* Mg4MnSe2Te3 (Imm2, #44), on the lattice of Cd4MnSe2Te3: PET-OMat-S (machine-learned potential) (remark: without LO-TO splitting) highest zone-center phonon 275 cm-1
* AlPt2SnSr (I-4m2, #119): optB88-vdW density of states within about 0.2 eV of the Fermi level 0.481 states/eV per atom